Calculated properties

Within DFT (r2SCAN), KBa3N in P6_3/mmc (remark: the crystal is unstable) is found to have an energy released on reaction with solid magnesium of 0.43 eV per Mg atom.
Rb2K3InI6 in C2/m was studied in r2SCAN+rVV10, where its average atomic basin volume of rubidium from Bader analysis equals 30.0 Å³, its average atomic basin volume of potassium from Bader analysis equals 23.1 Å³, its average atomic basin volume of indium from Bader analysis equals 34.5 Å³ and its average atomic basin volume of iodine from Bader analysis equals 61.5 Å³.